According to r2SCAN, ScNi2SiH [Cmcm] has an energy above the hull (EAH) of 2 meV atom⁻¹, a cohesive energy of 4.78 eV per atom, a density of states at the Fermi level of 0.33 per eV per atom, a Sommerfeld constant without mass enhancement of 3.85 mJ/(mol K²) and a ρ of 5.57 g/cm3.
At the r2SCAN level, Ag1 In1 Se2 [R-3m] shows an energy above the hull (EAH) of 66 meV atom⁻¹, a cohesive energy of 3.05 eV per atom, a density of states at the Fermi level of 0.15 per eV per atom, a Sommerfeld constant without mass enhancement of 1.36 mJ/(mol K²) and a ρ of 7.00 g/cm3. In experiments on Ag1 In1 Se2 (I-42d), the cohesive energy is 3.122 eV per atom (heat of atomization). In experiments on Ag1 In1 Se2 (chalcopyrite, I-42d), the density is 5.81 g/cm³ (X-ray).
At the first-order quasi-harmonic phonons in HSE06 (with r2SCAN's k-mesh correction) level, O4 Sb1 Sc1 [Cmmm] shows an average linear thermal expansion coefficient at 300 K (HSE06) of 4.2 ppm/°C, a mean linear thermal expansion coefficient from 300 to 1000 K calculated with HSE06 of 5.6 ppm/°C, a thermodynamic Grüneisen parameter at 300 K calculated with the HSE06 hybrid functional of 0.90, a HSE06 thermal pressure coefficient at 300 K of 2.28 MPa/K, a HSE06 bulk modulus (Reuss average) at 300 K of 179.7 GPa and a C_p(300 K) from HSE06 of 109.8 J/(mol K).
According to r2SCAN+rVV10, Au1 Ba2 Zn1 [R3m] has an energy above the hull (EAH) of 20 meV atom⁻¹, a cohesive energy of 2.94 eV per atom, a density of states at the Fermi level of 0.96 per eV per atom, a Sommerfeld constant without mass enhancement of 9.04 mJ/(mol K²), a ρ of 5.74 g/cm3 and a formation enthalpy with spin-orbit coupling of -0.466 eV per atom.
According to r2SCAN, Au4 Ca1 Sn1 [F-43m] has an energy above the hull (EAH) of 62 meV atom⁻¹, a cohesive energy of 3.57 eV per atom, a density of states at the Fermi level of 0.20 per eV per atom, a Sommerfeld constant without mass enhancement of 2.82 mJ/(mol K²), a ρ of 12.69 g/cm3 and a formation enthalpy with spin-orbit coupling of -0.405 eV per atom.
According to r2SCAN, Al1 Sn3 Sr1 [C2/m] has an energy above the hull (EAH) of 134 meV atom⁻¹, a cohesive energy of 3.26 eV per atom, a density of states at the Fermi level of 0.37 per eV per atom, a Sommerfeld constant without mass enhancement of 4.30 mJ/(mol K²), a ρ of 5.55 g/cm3 and a formation enthalpy with spin-orbit coupling of -0.228 eV per atom.
At the r2SCAN level, B4 Nb2 Zr1 [Immm] shows an energy above the hull (EAH) of 24 meV atom⁻¹, a cohesive energy of 7.11 eV per atom, a density of states at the Fermi level of 0.15 per eV per atom, a Sommerfeld constant without mass enhancement of 2.38 mJ/(mol K²) and a ρ of 6.96 g/cm3.
At the r2SCAN level, NaSmGeO4 [Pnma] shows a constant-volume heat capacity (Cv, 50 K) of 25.2 J/(mol K), a constant-volume heat capacity (Cv, 100 K) of 65.1 J/(mol K), a constant-volume heat capacity (Cv, 200 K) of 112.7 J/(mol K), a constant-volume heat capacity (Cv, 298 K) of 136.5 J/(mol K), a constant-volume heat capacity (Cv, 600 K) of 162.4 J/(mol K) and a constant-volume heat capacity (Cv, 1000 K) of 170.1 J/(mol K).
According to r2SCAN, Al1 C2 Hf4 Te1 [P-6m2] has an energy above the hull (EAH) of 65 meV atom⁻¹, a cohesive energy of 6.63 eV per atom, a density of states at the Fermi level of 0.16 per eV per atom, a Sommerfeld constant without mass enhancement of 3.04 mJ/(mol K²), a ρ of 10.86 g/cm3 and a formation enthalpy with spin-orbit coupling of -0.814 eV per atom.
At the r2SCAN level, K1 O7 P2 Y1 [P21/c] shows a constant-volume heat capacity (Cv, 50 K) of 45 J/(mol K), a constant-volume heat capacity (Cv, 100 K) of 92 J/(mol K), a constant-volume heat capacity (Cv, 200 K) of 150 J/(mol K), a constant-volume heat capacity (Cv, 298 K) of 185 J/(mol K), a constant-volume heat capacity (Cv, 600 K) of 239 J/(mol K) and a constant-volume heat capacity (Cv, 1000 K) of 260 J/(mol K).
According to r2SCAN, Al1 W3 [Cmmm] has an energy above the hull (EAH) of 83 meV atom⁻¹, a cohesive energy of 6.87 eV per atom, a density of states at the Fermi level of 0.40 per eV per atom, a Sommerfeld constant without mass enhancement of 3.80 mJ/(mol K²), a ρ of 15.41 g/cm3 and a formation enthalpy with spin-orbit coupling of 0.012 eV per atom.
At the r2SCAN level, Cu3 Mg1 Sb4 Sr2 [P-4m2] shows an energy above the hull (EAH) of 36 meV atom⁻¹, a cohesive energy of 3.29 eV per atom, a density of states at the Fermi level of 0.09 per eV per atom, a Sommerfeld constant without mass enhancement of 2.2 mJ/(mol K²), a ρ of 6.12 g/cm3 and a formation enthalpy with spin-orbit coupling of -0.574 eV per atom.
At the PBEsol+DMFT level, C1 Cr1 N2 V2 [Fmmm] (biaxially strained by -0.5% in the (001) plane) shows an electronic specific-heat coefficient γ of 19.638 mJ/(mol K²).
According to r2SCAN+rVV10, BaCaZnBi2 [Cmc21] has a constant-volume heat capacity (Cv, 50 K) of 69.0 J/(mol K), a constant-volume heat capacity (Cv, 100 K) of 103.5 J/(mol K), a constant-volume heat capacity (Cv, 200 K) of 118.5 J/(mol K), a constant-volume heat capacity (Cv, 298 K) of 122.0 J/(mol K), a constant-volume heat capacity (Cv, 600 K) of 124.0 J/(mol K) and a constant-volume heat capacity (Cv, 1000 K) of 124.5 J/(mol K).
At the PBEsol level, hexagonal Li3P [P63/mmc] shows a lowest zone-centre optic mode frequency (negative when imaginary) of 132.1 cm⁻¹, a direction-averaged CLTE at 300 K of 21.11 ppm/°C, an in-plane (⊥ c) coefficient of linear thermal expansion at 300 K of 23.56 ppm/°C, a linear thermal expansivity along c at 300 K of 16.21 ppm/°C, a heat-capacity-weighted average of the mode Grüneisen parameters at 300 K of 1.098 and a heat capacity at constant pressure (300 K) of 84.08 J/(mol K).
According to r2SCAN, harmonic, at constant volume, Ge1 O5 Sm2 [P21/c] has a harmonic heat capacity C_V at 298 K (r2SCAN) of 155.2 J/(mol K).
At the r2SCAN+rVV10 level, N1 Sb1 Sr3 [P63/mmc] shows a constant-volume heat capacity (Cv, 50 K) of 50.5 J/(mol K), a constant-volume heat capacity (Cv, 100 K) of 84.0 J/(mol K), a constant-volume heat capacity (Cv, 200 K) of 107.5 J/(mol K), a constant-volume heat capacity (Cv, 298 K) of 116.0 J/(mol K), a constant-volume heat capacity (Cv, 600 K) of 122.5 J/(mol K) and a constant-volume heat capacity (Cv, 1000 K) of 124.0 J/(mol K).
According to PBEsol+DMFT, Mo1 Se1 Te3 Zr1 [P3m1] has an electronic specific-heat coefficient γ of 2.544 mJ/(mol K²).
According to r2SCAN, Bi2 Hf3 Zn1 Zr3 [P-62m] has an energy above the hull (EAH) of 0.0 meV atom⁻¹, a cohesive energy of 5.06 eV per atom, a density of states at the Fermi level of 0.45 per eV per atom, a Sommerfeld constant without mass enhancement of 9.63 mJ/(mol K²), a ρ of 10.71 g/cm3 and a formation enthalpy with spin-orbit coupling of -0.351 eV per atom.
At the r2SCAN level, Y2Rh4ZnGa3 [P-4m2] shows an energy above the hull (EAH) of 20 meV atom⁻¹, a cohesive energy of 4.82 eV per atom, a density of states at the Fermi level of 0.44 per eV per atom, a Sommerfeld constant without mass enhancement of 10.4 mJ/(mol K²) and a ρ of 8.13 g/cm3.
At the PBEsol+DMFT level, Co4 Ir1 Ti1 [F-43m] shows an electronic specific-heat coefficient γ of 95.34 mJ/(mol K²).
At the r2SCAN level, Ca1 Ga1 Pt1 Sr1 [Amm2] shows an energy above the hull (EAH) of 52 meV atom⁻¹, a cohesive energy of 3.86 eV per atom, a density of states at the Fermi level of 0.56 per eV per atom, a Sommerfeld constant without mass enhancement of 5.24 mJ/(mol K²), a ρ of 6.02 g/cm3 and a formation enthalpy with spin-orbit coupling of -0.737 eV per atom.
At the r2SCAN level, Mg6PdBi2 [P-62m] shows an energy above the hull (EAH) of 32 meV atom⁻¹, a cohesive energy of 2.44 eV per atom, a density of states at the Fermi level of 0.44 per eV per atom, a Sommerfeld constant without mass enhancement of 9.36 mJ/(mol K²), a ρ of 5.37 g/cm3 and a formation enthalpy with spin-orbit coupling of -0.325 eV per atom.
At the PET-OMAD-S (machine-learned potential) level, ScAlN2 [P2/m] shows a lowest zone-centre optic mode frequency (negative when imaginary) of 165.2 cm⁻¹, a direction-averaged CLTE at 300 K of 9.029 ppm/°C, a heat-capacity-weighted average of the mode Grüneisen parameters at 300 K of 1.935, a heat capacity at constant pressure (300 K) of 73.64 J/(mol K) and an entropy at 298.15 K of 57.40 J/(mol K).